1. K2Sr2Si2O7 (P-31m): r2SCAN meta-GGA density 3.62 g/cm³, energy above competing phases 52 meV/atom, cohesive energy 5.55 eV/atom
2. Zr₈CoPd₈CuPb₈ (P4̄2m): r2SCAN meta-GGA density 10.25 g/cm³, cohesive energy 4.73 eV/atom, states at Fermi level 0.20 per eV per atom
3. Li2In2Sn (P-3m1): r²SCAN+rVV10 density 5.66 g/cm³, energy above competing phases 91 meV/atom, cohesive energy 2.63 eV/atom, states at Fermi level 0.32 per eV per atom
4. Sr2LaPtO6 (P21/c): r2SCAN meta-GGA density 6.79 g/cm³